Calculated properties

Crystal, Symmetry, Method, Electronic heat capacity coefficient γ [mJ/(mol K²)], experimental value
γ-molybdenum monocarbide (MoC), P-6m2, PBEsol+DMFT, 1.042, "MoC (phase not stated): Sommerfeld coefficient 4.4 mJ/(mol K²) (nearly stoichiometric, composition closest to 1:1)"